Task: estimate the DFT-PBEsol result for AuIn2Ga (R3m).
Answer: unit cell volume (hexagonal axes, 12 atoms) 275.2 Å³

Q: What does DFT-PBEsol give for Sr2MoO5 (I4mm)?
A: The unit cell volume (16 atoms) is 257.5 Å³.

Q: What does DFT (r2SCAN) give for TlAuS2 (Pmmm)?
A: The unit cell volume is 102.9 Å³, the number of formula units Z is 1 and the volume per atom is 25.72 Å³.

Task: estimate the r2SCAN+D4 result for ScIr3Te2 (P-3m1).
Answer: volume of the unit cell 232.8 Å³ and number of atoms in the cell 12

Task: estimate the rVV10 result for CaPb2Br6 (C2/m).
Answer: volume of the conventional unit cell (Z = 2) 609.4 Å³ and volume per atom 33.86 Å³

Q: What does MACE-MPA-0 (machine-learned potential) give for Nb₂S₅ (Pmma)?
A: The unit cell volume (Z = 2) is 319.3 Å³ and the volume per atom is 22.81 Å³.

Q: What does PET-OMat-S (machine-learned potential) give for SrYPt₂Zn₂ (P-3m1)?
A: The cell volume V (Z = 1) is 133.3 Å³.

Task: estimate the DFT (r2SCAN) result for DyYV₂O₈ (I-4m2).
Answer: unit cell volume (24 atoms) 320.8 Å³

Q: What does DFT (r2SCAN) give for RbClO₃ (R3m)?
A: The unit cell volume (hexagonal axes) is 259.5 Å³ and the number of formula units Z is 3.

Task: estimate the DFT (LDA) result for COS (R3m).
Answer: unit cell volume (hexagonal axes, Z = 3) 160.1 Å³ and volume per atom 17.79 Å³

Task: estimate the PBE+D3(BJ) result for In₈Te₂Se₅S (P3m1).
Answer: unit-cell volume 483.1 Å³ and number of formula units Z 1

Q: What does MS2 give for LiGaSe₂ (P3m1)?
A: The conventional cell volume is 93.37 Å³ and the number of formula units Z is 1.

Task: estimate the DFT-PBEsol result for WCu₆Al₅ (Cmmm).
Answer: unit cell volume 314.6 Å³ and number of atoms in the cell 24

Q: What does DFT (r2SCAN) give for NbRh (Pmma)?
A: The unit cell volume is 187.7 Å³ and the number of atoms in the cell is 12.

Q: What does revPBE give for LuNi (Pnma)?
A: The volume of the unit cell is 155.0 Å³, the number of atoms in the cell is 8 and the volume per atom is 19.38 Å³.

Q: What does DFT (r2SCAN) give for Ca₂Sb₂O₇ (Imma)?
A: The conventional cell volume is 560.6 Å³ and the number of atoms in the cell is 44.